We ran PET-OMAD-S (machine-learned potential) on simple cubic tin and found that its volume of the conventional unit cell (1 atom) is 27.82 Å³.
When Ta3Nb4B2C6 (P-6m2) is calculated with r²SCAN, the unit cell volume is 161.4 Å³ and the number of atoms in the cell is 15.
When Au2 Sb1 (Fm3̄m, no. 225) is calculated with r2SCAN+D3(BJ)-ATM, the volume of the conventional unit cell is 273.0 Å³ and the number of formula units Z is 4.
When Ag2SnTiTe4 (Fmm2) is calculated with r²SCAN, the cell volume is 1073 Å³ and the number of formula units Z is 4.
We ran r²SCAN on Ag1 Ca2 In1 (Fm3̄m, no. 225) and found that its volume of the conventional unit cell is 428.5 Å³ and its number of formula units Z is 4.
We ran r²SCAN on Br1 Cl1 P2 Sr4 (P2/m, no. 10) and found that its unit cell volume is 248.6 Å³, its number of atoms in the cell is 8 and its volume per atom is 31.07 Å³.
When Al1 Fe1 Ni2 (Fm3̄m, no. 225) is calculated with r²SCAN, the cell volume V is 185.6 Å³, the number of formula units Z is 4 and the volume per atom is 11.60 Å³.
When Bi2 In1 S12 Y5 (C2/c, no. 15) is calculated with HSE06, the cell volume V is 2062 Å³, the number of formula units Z is 4 and the volume per atom is 25.78 Å³.
When MgTiO3 (R3m) is calculated with PBEsol, the cell volume (hexagonal axes) is 173.9 Å³, the number of atoms in the cell is 15 and the volume per atom is 11.59 Å³.
When Ge1 Sc6 Se3 Te2 (C2/m, no. 12) is calculated with r²SCAN, the conventional cell volume (24 atoms) is 533.8 Å³.
When Ge2 Nb1 Sb2 Zr1 (P4mm, no. 99) is calculated with r²SCAN, the volume of the unit cell is 120.8 Å³, the number of formula units Z is 1 and the volume per atom is 20.13 Å³.
When Ge1 Si8 Sn3 (P31m, no. 157) is calculated with MACE-MPA-0 (machine-learned potential), the conventional cell volume is 290.8 Å³, the number of formula units Z is 1 and the volume per atom is 24.23 Å³.
When C1 Ge1 Pb10 (P3m1, no. 156) is calculated with PBEsol, the conventional cell volume (12 atoms) is 426.0 Å³.
We ran PBEsol on Al2 As2 In1 P1 (Imm2, no. 44) and found that its unit cell volume is 282.9 Å³ and its number of formula units Z is 2.
When Ca2CuZn2P3 (P3m1) is calculated with r2SCAN+rVV10, the cell volume V (8 atoms) is 148.7 Å³.
When Pd3Al2 (I4/mmm) is calculated with HSE06, the volume of the unit cell (10 atoms) is 143.3 Å³.
When NiAu2Sn4 (C2/m) is calculated with PBEsol, the unit-cell volume is 299.8 Å³ and the number of formula units Z is 2.
When gadolinium oxybromide (GdOBr) (P4/nmm, no. 129) is calculated with r2SCAN+rVV10, the unit cell volume (Z = 2) is 122.1 Å³.
When Ga2 Ir1 Pt1 Sr1 (P4/nmm, no. 129) is calculated with r²SCAN, the unit cell volume (10 atoms) is 193.2 Å³.
We ran r²SCAN on B4 F2 Nd4 O11 (C2/c, no. 15) and found that its volume of the unit cell (84 atoms) is 913.1 Å³.
When Cu1 Ni1 (Pmmn, no. 59) is calculated with PET-OMat-S (machine-learned potential), the cell volume V is 44.77 Å³, the number of formula units Z is 2 and the volume per atom is 11.19 Å³.
We ran SevenNet-0+D3(BJ) (machine-learned potential) on Hf1 O6 Sr2 Zr1 (Pmm2, no. 25) and found that its unit cell volume is 143.2 Å³ and its number of formula units Z is 1.
When N2 O1 Ti2 (I4/mmm, no. 139) is calculated with WC, the volume of the conventional unit cell (Z = 2) is 140.6 Å³ and the volume per atom is 14.06 Å³.
We ran r2SCAN+rVV10 on Co2 Sb2 Se5 (Pmc2₁, no. 26) and found that its unit cell volume is 1512 Å³ and its number of atoms in the cell is 72.
We ran r²SCAN on B4 Mo2 Ni1 (Immm, no. 71) and found that its volume of the unit cell (Z = 2) is 129.9 Å³ and its volume per atom is 9.280 Å³.
We ran r2SCAN+rVV10 on B2 Be1 Ir1 Ru1 (I4mm, no. 107) and found that its unit-cell volume is 96.50 Å³ and its number of formula units Z is 2.
We ran r²SCAN on Sr2Rh4Sn3As (P-4m2) and found that its unit-cell volume (Z = 1) is 214.5 Å³ and its volume per atom is 21.45 Å³.
When Nb1 S5 V1 (P2₁/m, no. 11) is calculated with PET-MAD-S 1.6+D3(BJ) (machine-learned potential), the unit-cell volume is 301.2 Å³ and the number of formula units Z is 2.
When Bi1 Eu3 P1 (P6̄m2, no. 187) is calculated with r²SCAN, the cell volume is 199.1 Å³ and the number of formula units Z is 1.
We ran LDA on Ge1 Rh2 Si1 Sr2 (P4mm, no. 99) (remark: doubtful: it relaxed to a cell whose proportions differ from the given one's by over 8%) and found that its cell volume (6 atoms) is 135.5 Å³.
We ran r²SCAN on gadolinium diboride (GdB₂) (P6/mmm, no. 191) and found that its cell volume V (Z = 1) is 37.32 Å³.
When Cd1 S4 Zn3 (Amm2, no. 38) is calculated with Stillinger-Weber (force field), the unit cell volume is 375.0 Å³ and the number of formula units Z is 2.